DFT results

hybrid DFT (HSE06) run on (11-20) rhombohedral rubidium hexafluorobismuthate surface [#148], 7.8 Å film finished: computed bandgap energy = 5.52 eV
DFT (r2SCAN) run on orthorhombic MgNb2S4 [#58] finished: hole effective mass along c = 0.48 m0, hole mass along the b-axis = 0.59 m0, a-axis hole effective mass = 0.60 m0
DFT (r2SCAN) run on tetragonal Sr2AlO3H [#107], at 3 GPa (remark: without LO-TO splitting) finished: ω_max(Γ) = 985 1/cm
DFT (r2SCAN) run on tetragonal TaMnO2F4 [#123], 2 + 2 superlattice (remark: not the ground state) finished: E_form = -2.75 eV atom⁻¹
hybrid DFT (HSE06) run on tetragonal BaMnNiP2 [#119] finished: DOS within ~0.2 eV of EF = 0.247 states/eV per atom
r²SCAN+rVV10 run on triclinic C9H6DyN3O7 [#2] finished: single-crystal elastic constant C45 = 1.7 GPa, single-crystal elastic constant C46 = 3.9 GPa, single-crystal elastic constant C56 = 0.4 GPa
DFT (r2SCAN) run on Mn2HF3 [P21/c] finished: computed minimum direct band gap = 2.15 eV
hybrid DFT (HSE06) run on orthorhombic NbHfB2 [#38] finished: DOS within ~0.2 eV of EF = 0.281 states/eV per atom, mean magnitude of the group velocity on the Fermi surface = 6.213 10⁵ m/s
hybrid DFT (HSE06) run on gallium nitride, vacancy-zinc pair (V_Ga–Zn_Ga) (remark: Zn_Ga–v_Ga(+1) can rearrange into a lower defect; the host may rearrange around Zn_Ga–v_Ga(+1); Zn_Ga–v_Ga can rearrange into a lower defect) finished: net spin magnetic moment ms at defect charge +1 = 1 μB
DFT (PBEsol) run on monoclinic ordered K1.5Na0.5S2O5 [#6] finished: computed bandgap energy = 3.27 eV
r²SCAN+rVV10 run on Pm-3m Ni3Si(111) on C2/c Ta2O5(100) (remark: this method failed a lab check: work of separation) finished: work of separation = 0.96 J/m^2
DFT (r2SCAN) run on tetragonal Ca5Si3 [#140] finished: temperature derivative of thermal pressure in the a direction at room temperature = 1.9 MPa/K, ∂Pb/∂T at constant strain at room temperature = 1.9 MPa/K, compressive thermal stress along c per unit temperature rise in a fixed cell at room temperature = 1.6 MPa/K